Al3RhNi2Hf3 in P-62m / DFT (r2SCAN) / ratio of absorption cross-section to particle volume for a small sphere suspended in water at wavelengths of 400 to 700 nm 12 μm²/μm³ / ratio of absorption cross-section to particle volume for a small sphere suspended in water at wavelengths of 700 to 1350 nm 5.0 μm²/μm³
C19H10ClNO4 in Cc / r2SCAN+rVV10 / mean atoms-in-molecules (AIM) charge on C 0.26 e / mean atoms-in-molecules (AIM) charge on H 0.14 e / mean atoms-in-molecules (AIM) charge on O -1.18 e / mean atoms-in-molecules (AIM) charge on N -1.33 e / mean atoms-in-molecules (AIM) charge on Cl -0.21 e
lithium hafnate (Li2HfO3) in Cmmm / DFT (r2SCAN) / formation energy from the elements -3.00 eV atom⁻¹; vs lab value: Li2HfO3 (monoclinic, C2/c): formation enthalpy -1774 kJ/mol (298 K)
Co4Cu3CaO12 in Im-3 / r2SCAN+U / abs(CQ) for Cu 71.3 MHz / highest nuclear quadrupole resonance frequency of copper 35.8 MHz / electric field gradient Vzz at Co -0.87 ×10²¹ V/m² / EFG asymmetry parameter η at the Co site 0.63 / abs(CQ) for Co 8.87 MHz / highest nuclear quadrupole resonance frequency of cobalt 1.82 MHz
RuMn22B6 in Cm / DFT (r2SCAN) / bulk elastic modulus 126 GPa
Cm AlGa3N4(010) [wurtzite (11-20)] on R-3m Sb2Te3(0001) / r2SCAN+rVV10 / work of interfacial separation 0.466 J/m2 / minimum distance across the interface d_min 2.86 angstrom / dipole-induced potential shift at the interface 0.622 eV
ZrLaAsO in P4/nmm / DFT (r2SCAN) / 5d orbital population per La atom (occupied states) 1.4 / normalized first moment of the occupied La 5d projected density of states about EF -4.08 eV / 4f orbital population per La atom (occupied states) 0.2 / normalized first moment of the occupied La 4f projected density of states about EF -3.52 eV / 4d orbital population per Zr atom (occupied states) 3.1 / normalized first moment of the occupied Zr 4d projected density of states about EF -1.88 eV
Sc2SnTe4 in C2/m / r2SCANh / computed band gap 0.51 eV
C15H13NO2 in P-1 / r2SCAN+rVV10 / cell volume per atom 8.9 Å³ per atom
Au6RuHf2 in C2/m / DFT (r2SCAN) / worst-axis ρ0λ 23.4 ×10⁻¹⁶ Ω m²
VCu3Te3S in R3m, (02-21) surface plane, Cu-terminated, with 2 Cu beneath and, on the other side, V-terminated, with TeS beneath / DFT (r2SCAN) / mean surface excess energy per unit area 0.53 J/m2 / half the trace of the mean surface stress tensor (tensile positive) 0.1 N/m
RbPbIO6 in P6322 / DFT (r2SCAN) / max. longitudinal piezo coefficient e 0.00 C m⁻² / maximum d33 over all directions 0.0 pC/N / largest piezoelectric shear constant d 0.2 pC/N / hydrostatic d coefficient magnitude 0.0 pC/N / maximum longitudinal piezoelectric voltage coefficient g33* 0.0 mV m/N / (k_t²)_max 0.0 %
Nb7TaLi8O24 in R3, Mn(Li) defect, lattice site 3a (0 0 0.5), growth environment most favourable for its incorporation / r2SCAN with HSE06 band edges (remark: further charges may be stable) / formation energy for EF in the middle of the band gap -2.07 eV
Ag3GeTe4 in Pm-3m / r2SCAN+rVV10 / D_calc 7.67 g cm⁻³ / energy relative to competing phases 36 meV per atom / energy of cohesion 2.98 eV atom⁻¹ / electronic density of states at the Fermi level N(EF) 0.47 per eV per atom
Sn4Ir3MgLa2 in P-4m2 / DFT (r2SCAN) / electric field gradient Vzz at La 7.83 ×10²¹ V/m² / EFG asymmetry parameter η at the La site 0.22 / abs(CQ) for La 39.0 MHz / highest nuclear quadrupole resonance frequency of lanthanum 8.32 MHz / electric field gradient Vzz at Mg 0.20 ×10²¹ V/m² / EFG asymmetry parameter η at the Mg site 0.00
Ga2Pt2ScY in P-3m1 / DFT (r2SCAN) / unscreened Drude plasma frequency ħω_p 5.04 eV / minimum principal-axis bare plasma energy ħω_p,min 4.83 eV / lowest plasmon energy 12.41 eV / −ε1/ε2 at 633 nm 0.07 / solar absorptance of an opaque sample 44 % / daylight transmission at 10 nm thickness 40 %